Calculated properties

Crystal	Space group	System	Method	Remark	Result
WMoTe2Se2	P-6m2	W vacancy, in the growth that favours it most	r2SCAN+rVV10 with HSE06 band edges	further charges may be stable	formation energy at the VBM for charge state -1 4.98 eV; formation energy at the VBM for charge state -2 5.33 eV; formation energy at the VBM for charge state -3 6.76 eV
Gd2H4Te	R-3m	-	DFT-HSE06	-	computed direct gap Eg^dir 2.30 eV; bandgap calculated with spin–orbit coupling (SOC) 1.88 eV